Computed values

| compound | symmetry | case | method | remark | transition level above valence band (+5/+3) [eV] |
|---|---|---|---|---|---|
| bixbyite indium(III) oxide | Ia-3 | complex formed by C substituting for O and Mg substituting for In | r²SCAN | C_O–Mg_In(+5) may not be converged; C_O–Mg_In(+3) has rearranged away from the named sites | 1.03 |